Computed values

At the SevenNet-l3i5 (machine-learned potential) level, tetragonal Mg4VO5 in I4/m, No. 87 (remark: not the ground state) shows a unit cell volume (20 atoms) of 198.2 Å³ and a volume per atom of 9.912 Å³.